## CuAl2PSe2 [I-4m2]
HSE06 results
HSE06 maximum zone-center phonon frequency without the non-analytical term correction: 445 cm^-1
HSE06 I_IR of the most intense line: 879 km/mol per formula unit
total IR intensity per unit volume (HSE06): 15.20 km/mol per Å³
HSE06 intensity of the strongest IR band as a share of the total IR intensity: 45 %
position of the strongest IR peak (HSE06): 426 cm^-1